Simulation summary

| compound | symmetry | theory | calculated optical absorption onset relative to Eg [eV] | direct absorption onset at α = 10 μm⁻¹ [eV] | 589 nm absorption coefficient due to k-conserving transitions [per μm] | ideal PCE at 0.5 μm absorber thickness (direct transitions only) [%] |
|---|---|---|---|---|---|---|
| Ba₃ZnSb₂O₉ | P3̄m1 | r²SCAN shifted to the HSE06 gap | 0.34 | 4.96 | 0.66 | 15.5 |